According to r2SCAN meta-GGA, Mn<sub>6</sub>BP [C2] has a magnetic moment of 0.0 μB/atom. According to r²SCAN+rVV10, WRu<sub>2</sub>O<sub>7</sub> [P2<sub>1</sub>] has a magnetic moment of 0.0 μB/atom. At the HSEsol level, chalcopyrite FeAgSe<sub>2</sub> (remark: in its own antiferromagnetic order) shows a magnetic moment of 0.0 μB/atom. At the r2SCAN meta-GGA level, W<sub>2</sub>GdLiO<sub>8</sub> [P2/c] shows a magnetic moment of 0.0 μB/atom. According to r2SCAN meta-GGA, MoNiSi [Pnma] has a magnetic moment of 0.0 μB/atom. At the r²SCAN+U level, W<sub>2</sub>MgO<sub>6</sub> [Pbcn] (remark: the magnetic order is undecided) shows a magnetic moment of 0.2 μB/atom. At the r²SCAN+U level, Cr<sub>2</sub>CaO<sub>4</sub> [Cmcm] shows a magnetic moment of 0.0 μB/atom. According to r2SCAN meta-GGA, Al<sub>2</sub>AgNaSe<sub>4</sub> [I-4] has a magnetic moment of 0.0 μB/atom. At the r2SCAN meta-GGA level, Mg<sub>3</sub>La<sub>3</sub>Ca<sub>2</sub> [Immm] shows a magnetic moment of 0.1 μB/atom. At the r2SCAN meta-GGA level, Mo<sub>4</sub>NiMg<sub>3</sub>N<sub>8</sub> [P6<sub>3</sub>/mmc] shows a magnetic moment of 0.0 μB/atom. At the r²SCAN+U level, TiNpBa<sub>2</sub>O<sub>6</sub> [Fm-3m] shows a magnetic moment of 0.0 μB/atom. At the r2SCAN meta-GGA level, CoYC [P4<sub>2</sub>/mmc] shows a magnetic moment of 0.0 μB/atom.